Simulation summary

We ran SevenNet-0 (machine-learned potential) on LiScO₂ (space group R3̄m, no. 166) and found that its cell volume (hexagonal axes, Z = 3) is 153.5 Å³.

We ran PBEsol on alpha-elemental tin and found that its cell volume is 279.9 Å³ and its number of atoms in the cell is 8.

We ran r2SCAN+U+rVV10 on TiInRb₂I₆ (space group P1̄, no. 2) and found that its cell volume (Z = 1) is 423.1 Å³ and its volume per atom is 42.31 Å³.

When Nb₃AlO₉ (space group Pmc2₁, no. 26) is calculated with r2SCAN, the cell volume (26 atoms) is 307.6 Å³.

When In₂AuAgO₄ (space group P2/m, no. 10) is calculated with r2SCANh, the cell volume is 117.1 Å³, the number of atoms in the cell is 8 and the volume per atom is 14.64 Å³.

When Lu2Ni2In (space group P4/mbm) is calculated with r2SCAN, the cell volume is 185.6 Å³ and the number of formula units Z is 2.

We ran r2SCAN+rVV10 on YLa₃Se₆ (space group R3̄, no. 148) and found that its cell volume (hexagonal axes) is 1942 Å³ and its number of formula units Z is 6.

We ran r2SCAN on tetragonal germanium monophosphide (space group I4mm, no. 107) and found that its cell volume is 71.35 Å³ and its number of atoms in the cell is 4.

We ran PBE on NiCu₃ (space group Pm3̄m, no. 221) and found that its cell volume is 46.60 Å³ and its number of atoms in the cell is 4.

When AlYH₃F₉ (space group R3, no. 146) is calculated with r2SCAN, the cell volume (hexagonal axes, Z = 3) is 499.4 Å³.

We ran SevenNet-0 (machine-learned potential) on α-yttrium dicarbide and found that its cell volume is 84.43 Å³ and its number of formula units Z is 2.

When ordered Hg₁.₇₅Cd₀.₂₅H₃ (space group P1̄, no. 2) is calculated with r2SCAN, the cell volume (20 atoms) is 353.6 Å³.

When Pt₂Hf₂Mg (space group Immm, no. 71) is calculated with PET-OMat-S (machine-learned potential), the cell volume (10 atoms) is 188.8 Å³.

When Sr4Mn4Sn3Ge (space group I4mm) is calculated with HSE06 (remark: not the ground state; doubtful), the cell volume is 678.8 Å³ and the number of formula units Z is 2.

When CrAuS₂ (space group R3̄m, no. 166) is calculated with r2SCAN, the cell volume (hexagonal axes) is 231.4 Å³, the number of atoms in the cell is 12 and the volume per atom is 19.28 Å³.

We ran PBEsol on ZrHfCaBaO₆ (space group Pmmm, no. 47) and found that its cell volume is 140.9 Å³, its number of formula units Z is 1 and its volume per atom is 14.09 Å³.

When Mn3Fe2RuAs3 (space group Amm2) is calculated with PBE, the cell volume is 246.7 Å³ and the number of formula units Z is 2.

We ran RPBE on PtRu (space group P4/mmm, no. 123) and found that its cell volume is 29.73 Å³, its number of formula units Z is 1 and its volume per atom is 14.87 Å³.

We ran r2SCAN+D3(BJ) on PtNb2Se6 (space group C2/m) and found that its cell volume (18 atoms) is 395.9 Å³ and its volume per atom is 22.00 Å³.

When Ni₂AcAs₂ (space group P2₁/m, no. 11) is calculated with r2SCAN, the cell volume is 555.9 Å³ and the number of atoms in the cell is 30.

We ran PBEsol on PtSn₂HfS₈ (space group C2/m, no. 12) and found that its cell volume (24 atoms) is 530.1 Å³ and its volume per atom is 22.09 Å³.

We ran r2SCAN+D3(BJ) on MoWSe₄ (space group Cm, no. 8) and found that its cell volume is 246.2 Å³ and its number of formula units Z is 2.

We ran r2SCAN+rVV10 on Sc24Ru12Cd5Zn7 (space group P4mm) and found that its cell volume is 855.8 Å³ and its number of formula units Z is 1.

We ran r2SCAN on Sn₂Co₂Ti (space group P3̄m1, no. 164) and found that its cell volume (5 atoms) is 81.05 Å³.